DFT results

[DFT (PBEsol)] hcp cadmium metal (P63/mmc, hexagonal), -1.5% biaxial strain parallel to (10-10): electron-phonon coupling constant λ = 0.407, electrons' mean free path at 300 K = 17.48 nm; vs experimental value: unstrained Cd (P63/mmc): electron–phonon coupling constant = 0.42 (by McMillan's formula, from superconducting Tc)